DFT results

1. orthorhombic CePtGa (Pnma, orthorhombic): r2SCAN+rVV10 (remark: the magnetic order is undecided) net spin moment 0.35 μB/atom
2. tetragonal rubidium manganese trichloride (P4/mbm, tetragonal), magnetic moments in a 120° spiral: DFT (PBEsol) net spin moment 0.00 μB/atom
3. Co3NiRu4 (Im-3m): mBEEF net spin moment 0.94 μB/atom
4. triclinic SrZr(PO4)2 (P-1, triclinic): DFT (r2SCAN) net spin moment 0.00 μB/atom